DFT results

1. Ba1 In4 Pd2 Sr1 (space group Amm2, no. 38): r2SCAN energy above hull 8 meV/atom, cohesive energy 3.39 eV/atom, states at Fermi level 0.39 per eV per atom, unenhanced Sommerfeld coefficient 7.28 mJ/(mol K²), density 7.16 g/cm³